Calculated properties

When tetragonal Fr2PdBr5 [P4/mmm] is calculated with HSE06, the calculated energy band gap is 1.1 eV.
When cubic Cs2TlWCl6 [Fm-3m] is calculated with HSE06, the calculated E_g^dir is 3.24 eV.